DFT results

Nb2MnFe5B2 (P4/mbm) by r2SCAN -> E_above_hull 179 meV atom⁻¹, E_coh 5.34 eV per atom, Fermi-level density of states 0.68 per eV per atom, band value of the electronic specific heat coefficient 16.0 mJ/(mol K²), theoretical density 8.13 g cm⁻³
Pt4Pd5Co2 (#10) by r2SCAN -> E_above_hull 69 meV atom⁻¹, E_coh 4.82 eV per atom, Fermi-level density of states 0.94 per eV per atom, band value of the electronic specific heat coefficient 24.2 mJ/(mol K²), theoretical density 14.68 g cm⁻³, formation energy with SOC -0.022 eV per atom
Cu2Ca3Si3 (#63) by r2SCAN -> E_above_hull 17 meV atom⁻¹, E_coh 3.97 eV per atom, Fermi-level density of states 0.43 per eV per atom, band value of the electronic specific heat coefficient 8.16 mJ/(mol K²), theoretical density 3.29 g cm⁻³
MgAgIn (I4mm) by r2SCAN -> E_above_hull 44 meV atom⁻¹, E_coh 2.44 eV per atom, Fermi-level density of states 0.26 per eV per atom, band value of the electronic specific heat coefficient 1.83 mJ/(mol K²), theoretical density 6.76 g cm⁻³
Ni2CaSb2 (#139) by r2SCAN -> E_above_hull 35 meV atom⁻¹, E_coh 3.81 eV per atom, Fermi-level density of states 0.45 per eV per atom, band value of the electronic specific heat coefficient 5.25 mJ/(mol K²), theoretical density 6.60 g cm⁻³, formation energy with SOC -0.512 eV per atom
KPt4B4 (I4/m) by r2SCAN -> E_above_hull 83 meV atom⁻¹, E_coh 5.63 eV per atom, Fermi-level density of states 0.31 per eV per atom, band value of the electronic specific heat coefficient 6.66 mJ/(mol K²), theoretical density 11.53 g cm⁻³, formation energy with SOC -0.242 eV per atom
Zr5Bi (P-62m) by r2SCAN -> E_above_hull 115 meV atom⁻¹, E_coh 5.22 eV per atom, Fermi-level density of states 1.10 per eV per atom, band value of the electronic specific heat coefficient 15.54 mJ/(mol K²), theoretical density 7.86 g cm⁻³, formation energy with SOC -0.081 eV per atom
Al2MoW5 (#115) by r2SCAN -> E_above_hull 23 meV atom⁻¹, E_coh 6.69 eV per atom, Fermi-level density of states 0.41 per eV per atom, band value of the electronic specific heat coefficient 7.68 mJ/(mol K²), theoretical density 14.48 g cm⁻³, formation energy with SOC -0.094 eV per atom
Pd7ZnSb2As2 (I4/mmm) by r2SCAN -> E_above_hull 99 meV atom⁻¹, E_coh 3.77 eV per atom, Fermi-level density of states 0.36 per eV per atom, band value of the electronic specific heat coefficient 10.3 mJ/(mol K²), theoretical density 8.86 g cm⁻³, formation energy with SOC -0.345 eV per atom
Cs3KPb2F9 (P-3m1) by r2SCAN -> E_above_hull 24 meV atom⁻¹, E_coh 3.80 eV per atom, Fermi-level density of states 0.19 per eV per atom, band value of the electronic specific heat coefficient 6.8 mJ/(mol K²), theoretical density 5.18 g cm⁻³, formation energy with SOC -2.663 eV per atom
RbPdIrO6 (P312) by r2SCAN -> E_above_hull 77 meV atom⁻¹, E_coh 3.98 eV per atom, Fermi-level density of states 0.35 per eV per atom, band value of the electronic specific heat coefficient 7.47 mJ/(mol K²), theoretical density 5.42 g cm⁻³, formation energy with SOC -0.775 eV per atom
PdNi2Se4 (#227) by r2SCAN -> E_above_hull 13 meV atom⁻¹, E_coh 3.71 eV per atom, Fermi-level density of states 0.45 per eV per atom, band value of the electronic specific heat coefficient 7.42 mJ/(mol K²), theoretical density 6.85 g cm⁻³
Al3Tb (#166) by r2SCAN -> E_above_hull 15 meV atom⁻¹, Fermi-level density of states 0.27 per eV per atom, band value of the electronic specific heat coefficient 2.52 mJ/(mol K²), theoretical density 5.17 g cm⁻³ [measured: Al3Tb (hexagonal): density 5.124 g/cm³ (X-ray density)]
AlPt6Hf (#123) by r2SCAN -> E_above_hull 0.0 meV atom⁻¹, E_coh 6.45 eV per atom, Fermi-level density of states 0.49 per eV per atom, band value of the electronic specific heat coefficient 9.20 mJ/(mol K²), theoretical density 18.53 g cm⁻³, formation energy with SOC -0.920 eV per atom
Nb5Ba5O14 (#10) by r2SCAN -> E_above_hull 69 meV atom⁻¹, E_coh 6.39 eV per atom, Fermi-level density of states 0.26 per eV per atom, band value of the electronic specific heat coefficient 14.9 mJ/(mol K²), theoretical density 6.63 g cm⁻³
Rh4La2GeAs3 (#115) by r2SCAN -> E_above_hull 31 meV atom⁻¹, E_coh 5.25 eV per atom, Fermi-level density of states 0.58 per eV per atom, band value of the electronic specific heat coefficient 13.8 mJ/(mol K²), theoretical density 8.83 g cm⁻³
Tb2Ru3Ge5 (Ibam) by r2SCAN -> E_above_hull 0.0 meV atom⁻¹, Fermi-level density of states 0.14 per eV per atom, band value of the electronic specific heat coefficient 3.4 mJ/(mol K²), theoretical density 9.32 g cm⁻³
Ca3NiPd (P21/m) by r2SCAN -> E_above_hull 35 meV atom⁻¹, E_coh 3.34 eV per atom, Fermi-level density of states 0.50 per eV per atom, band value of the electronic specific heat coefficient 5.85 mJ/(mol K²), theoretical density 3.80 g cm⁻³
Au2Co2Y5 (#2) by r2SCAN -> E_above_hull 94 meV atom⁻¹, E_coh 4.52 eV per atom, Fermi-level density of states 0.80 per eV per atom, band value of the electronic specific heat coefficient 17.01 mJ/(mol K²), theoretical density 7.62 g cm⁻³, formation energy with SOC -0.441 eV per atom
Pd2CoY6 (#14) by r2SCAN -> E_above_hull 48 meV atom⁻¹, E_coh 4.58 eV per atom, Fermi-level density of states 0.88 per eV per atom, band value of the electronic specific heat coefficient 18.72 mJ/(mol K²), theoretical density 5.67 g cm⁻³
Pt5CuZn6 (P2/m) by r2SCAN -> E_above_hull 0.0 meV atom⁻¹, E_coh 3.98 eV per atom, Fermi-level density of states 0.20 per eV per atom, band value of the electronic specific heat coefficient 5.8 mJ/(mol K²), theoretical density 14.19 g cm⁻³, formation energy with SOC -0.527 eV per atom
IrNi2Zr (#123) by r2SCAN -> E_above_hull 4 meV atom⁻¹, E_coh 6.09 eV per atom, Fermi-level density of states 0.68 per eV per atom, band value of the electronic specific heat coefficient 6.44 mJ/(mol K²), theoretical density 12.04 g cm⁻³, formation energy with SOC -0.552 eV per atom
PtSn2 (Pnnm) by r2SCAN -> E_above_hull 24 meV atom⁻¹, E_coh 4.48 eV per atom, Fermi-level density of states 0.49 per eV per atom, band value of the electronic specific heat coefficient 3.48 mJ/(mol K²), theoretical density 10.16 g cm⁻³, formation energy with SOC -0.395 eV per atom
Zr5GaSn2 (I4/mcm) by r2SCAN -> E_above_hull 0.0 meV atom⁻¹, E_coh 5.37 eV per atom, Fermi-level density of states 0.80 per eV per atom, band value of the electronic specific heat coefficient 15.20 mJ/(mol K²), theoretical density 7.33 g cm⁻³, formation energy with SOC -0.640 eV per atom
Cu2Pt6Fe (#136) by r2SCAN -> E_above_hull 12 meV atom⁻¹, E_coh 5.39 eV per atom, Fermi-level density of states 0.52 per eV per atom, band value of the electronic specific heat coefficient 10.98 mJ/(mol K²), theoretical density 17.57 g cm⁻³, formation energy with SOC -0.198 eV per atom
IrCaGe2 (#71) by r2SCAN -> E_above_hull 23 meV atom⁻¹, E_coh 4.89 eV per atom, Fermi-level density of states 0.51 per eV per atom, band value of the electronic specific heat coefficient 4.84 mJ/(mol K²), theoretical density 8.10 g cm⁻³, formation energy with SOC -0.640 eV per atom
SnPd2Ca6 (#71) by r2SCAN -> E_above_hull 44 meV atom⁻¹, E_coh 3.24 eV per atom, Fermi-level density of states 0.42 per eV per atom, band value of the electronic specific heat coefficient 8.82 mJ/(mol K²), theoretical density 3.65 g cm⁻³, formation energy with SOC -0.571 eV per atom
La4P2Br3 (#164) by r2SCAN+rVV10 -> E_above_hull 10 meV atom⁻¹, E_coh 5.13 eV per atom, Fermi-level density of states 0.41 per eV per atom, band value of the electronic specific heat coefficient 8.64 mJ/(mol K²), theoretical density 5.27 g cm⁻³
Bi6GaIn8 (#148) by r2SCAN+rVV10 -> E_above_hull 82 meV atom⁻¹, E_coh 2.58 eV per atom, Fermi-level density of states 0.33 per eV per atom, band value of the electronic specific heat coefficient 11.6 mJ/(mol K²), theoretical density 7.92 g cm⁻³, formation energy with SOC 0.073 eV per atom
Ba6RhPt (Amm2) by r2SCAN+rVV10 -> E_above_hull 51 meV atom⁻¹, E_coh 3.47 eV per atom, Fermi-level density of states 0.76 per eV per atom, band value of the electronic specific heat coefficient 14.24 mJ/(mol K²), theoretical density 5.44 g cm⁻³, formation energy with SOC -0.298 eV per atom
Al2ZrGe2 (#63) by r2SCAN -> E_above_hull 96 meV atom⁻¹, E_coh 4.44 eV per atom, Fermi-level density of states 0.45 per eV per atom, band value of the electronic specific heat coefficient 5.25 mJ/(mol K²), theoretical density 5.55 g cm⁻³
TiZr8Hf2 (#12) by r2SCAN -> E_above_hull 96 meV atom⁻¹, E_coh 5.64 eV per atom, Fermi-level density of states 1.04 per eV per atom, band value of the electronic specific heat coefficient 27.1 mJ/(mol K²), theoretical density 7.54 g cm⁻³, formation energy with SOC 0.078 eV per atom